Calculated properties

Q: What does r²SCAN+rVV10 with HSE06 band edges give for a Li interstitial defect in AcCl3 [P63/m] (remark: further charges may be stable)?
A: The unpaired electrons (charge +1) is 0.00 and the unpaired electrons (charge 0) is 1.

Q: What does r²SCAN+rVV10 with HSE06 band edges give for Sn on In's site in InAl2Sb3 [Cc]?
A: The unpaired electrons (charge +1) is 0.00, the unpaired electrons (charge 0) is 1 and the unpaired electrons (charge -1) is 0.00.

Task: estimate the r²SCAN with HSE06 band edges result for Fe on Ba's site in tetragonal BaTiO3 [P4mm] (remark: By its imaginary polar vibration the perfect crystal would distort at 0 K, and these numbers are for the undistorted form).
Answer: unpaired electrons (charge +2) 4, unpaired electrons (charge +1) 3 and unpaired electrons (charge 0) 4

Task: estimate the r²SCAN with HSE06 band edges result for Al substituting for Zr in K2ZrSi3O9 [P63/m] (remark: further charges may be stable).
Answer: unpaired electrons (charge 0) 1 and unpaired electrons (charge -1) 0.00

Q: What does r²SCAN with HSE06 band edges give for Ta substituting for Mo in AgMoO2(PO4) [P21/c] (site multiplicity 4, Wyckoff letter e, coordinates 0.38 0.6 0.13)?
A: The unpaired electrons (charge 0) is 1 and the unpaired electrons (charge -1) is 0.00.

Q: What does r²SCAN with HSE06 band edges give for an O self-interstitial in Ba3(VO)2(PO4)4 [P-1]?
A: The unpaired electrons (charge +2) is 0.00, the unpaired electrons (charge +1) is 1, the unpaired electrons (charge 0) is 0.00 and the unpaired electrons (charge -2) is 0.00.

Q: What does r²SCAN with HSE06 band edges give for Ta on Hf's site in Ba3HfF10 [Cmcm]?
A: The unpaired electrons (charge +1) is 0.00 and the unpaired electrons (charge 0) is 1.

Task: estimate the r²SCAN+rVV10 with HSE06 band edges result for B substituting for Si in Sr3SiO [Pnma].
Answer: unpaired electrons (charge +1) 2, unpaired electrons (charge 0) 1 and unpaired electrons (charge -1) 0.00

Q: What does r²SCAN with HSE06 band edges give for Li on Ca's site in Ca3Al3NbSi2O14 [P321]?
A: The unpaired electrons (charge +2) is 1, the unpaired electrons (charge +1) is 0.00, the unpaired electrons (charge 0) is 1 and the unpaired electrons (charge -1) is 0.00.

Task: estimate the r²SCAN with HSE06 band edges result for Ce vacancy in CeHf3O8 [P-1].
Answer: unpaired electrons (charge -4) 0.00

Task: estimate the r²SCAN+rVV10 with HSE06 band edges result for In vacancy in Rb6InP3S14 [C2/c].
Answer: unpaired electrons (charge 0) 1 and unpaired electrons (charge -1) 0.00

Task: estimate the r²SCAN with HSE06 band edges result for a Fe interstitial defect in Ge (remark: further charges may be stable).
Answer: unpaired electrons (charge +1) 3 and unpaired electrons (charge 0) 2

Q: What does r²SCAN with HSE06 band edges give for O vacancy in MgTi2O2(PO4)2 [P21/c] (site 4e at 0.23 0.16 1.0) (remark: further charges may be stable)?
A: The unpaired electrons (charge +2) is 0.00 and the unpaired electrons (charge +1) is 1.

Task: estimate the r²SCAN with HSE06 band edges result for a W-site vacancy in Ca3WO6 [P21/c].
Answer: unpaired electrons (charge +4) 2, unpaired electrons (charge +3) 1, unpaired electrons (charge +2) 0.00, unpaired electrons (charge 0) 0.00, unpaired electrons (charge -1) 1 and unpaired electrons (charge -2) 0.00

Task: estimate the r²SCAN with HSE06 band edges result for an O self-interstitial in 2H-AgCoO2 [P63/mmc] (remark: further charges may be stable).
Answer: unpaired electrons (charge 0) 0.00 and unpaired electrons (charge -1) 1

Task: estimate the r²SCAN with HSE06 band edges result for Si substituting for As in Ag2CuAsO4 [P1] (remark: further charges may be stable).
Answer: unpaired electrons (charge 0) 1 and unpaired electrons (charge -1) 0.00